DFT results

When (NH4)2SO4 (space group Pnma, #62) is calculated with r2SCAN + spin-orbit coupling, the r2SCAN+SOC band gap is 5.91 eV.